DFT-r2SCAN run on TiV3N4 (Pm-3m), Ti 2p core level, reference: titanium, in space group 194 finished: binding energy from the Fermi level = 454.90 eV, binding energy shift = 1.10 eV, initial state part of the shift = 1.33 eV, screening part of the shift = -0.22 eV
DFT-r2SCAN run on NiAs-type ScTe, Te 3d core level, reference: NiTe2, in space group 164 finished: binding energy from the Fermi level = 573.63 eV, binding energy shift = 1.01 eV, initial state part of the shift = 0.29 eV, screening part of the shift = 0.72 eV
DFT-r2SCAN run on Pd3Zn2Al (P-3m1), Pd 3d core level, reference: palladium, in space group 225 finished: binding energy from the Fermi level = 336.60 eV, binding energy shift = 1.52 eV, initial state part of the shift = 0.89 eV, screening part of the shift = 0.62 eV
DFT-r2SCAN run on cubic perovskite BaNbO3 (Pm-3m), Ba 3d core level, reference: barium, in space group 229 finished: binding energy from the Fermi level = 780.74 eV, binding energy shift = 0.24 eV, initial state part of the shift = -1.00 eV, screening part of the shift = 1.24 eV